First-principles data

formula, symmetry, method, r2SCAN Eg w/o SOC [eV]
CdGa4P4S, R3m, r²SCAN, 1.91